SrAlF5 (strontium aluminum fluoride) [I4/m] by r²SCAN => cell volume V 1426 Å³, number of formula units Z 16
LiSbS2 [R3m] by GGA-PBEsol => cell volume V (hexagonal axes) 293.5 Å³, number of formula units Z 3
RuCoPdSi6 [Imm2] by r²SCAN => cell volume V 254.6 Å³, number of atoms in the cell 18, volume per atom 14.15 Å³
K3TlAl4Te8 [Cc] by r²SCAN => cell volume V 2289 Å³, number of formula units Z 4
ScAg2Al [Fm-3m] by revTPSS => cell volume V (Z = 4) 277.9 Å³
Cu9Al3Ge [P63/m] by r²SCAN => cell volume V 321.4 Å³, number of formula units Z 2
HfZrS4 [C2/m] by PBE+D3(BJ) => cell volume V 259.8 Å³, number of atoms in the cell 12
Ti3WC4 [I4/mmm] by r²SCAN => cell volume V (16 atoms) 161.6 Å³, volume per atom 10.10 Å³
BeZn4S2Se3 [R3m] by MACE-MPA-0 (machine-learned potential) => cell volume V (hexagonal axes, 30 atoms) 635.9 Å³
Lu2VAsO8 [I-4m2] by PET-OMAD-S (machine-learned potential) => cell volume V (Z = 2) 311.2 Å³
K5AuCO [R3m] by SevenNet-0 (machine-learned potential) => cell volume V (hexagonal axes, 24 atoms) 865.3 Å³
Sn2GeSiO8 [C2] by GGA-PBE => cell volume V 410.6 Å³, number of atoms in the cell 24
Sc3Au4Al7 [C2/m] by r²SCAN => cell volume V 496.7 Å³, number of formula units Z 2
Pb4CdS5 [I4/m] by BLYP => cell volume V (20 atoms) 555.5 Å³
BaRhCuGe2 [I-4m2] by r²SCAN+rVV10 => cell volume V 210.4 Å³, number of atoms in the cell 10, volume per atom 21.04 Å³
TiSnSe4 [C2/m] by HSE06+D3(BJ) => cell volume V 273.1 Å³, number of atoms in the cell 12
Tl2Pb2CuO6 [I4/mmm] by GGA-PBE => cell volume V 341.8 Å³, number of formula units Z 2, volume per atom 15.54 Å³
Ta5CoRu5Pt [Imm2] by r²SCAN+rVV10 => cell volume V 362.2 Å³, number of atoms in the cell 24
Sc6BiSbPS3 [C2] by r²SCAN => cell volume V 496.3 Å³, number of formula units Z 2
Mg4Au4Cd3Ga [P-43m] by TM => cell volume V 255.4 Å³, number of atoms in the cell 12, volume per atom 21.29 Å³
MgCdScGa3O8 [R3m] by GGA-PBEsol => cell volume V (hexagonal axes) 476.0 Å³, number of formula units Z 3
Au2SnBi [P3m1] by r²SCAN => cell volume V (Z = 4) 391.3 Å³
hexagonal InFeO3 by PW91 => cell volume V (Z = 2) 122.9 Å³, volume per atom 12.29 Å³
BaS3 (barium trisulfide) [Aea2] by r²SCAN => cell volume V (16 atoms) 457.7 Å³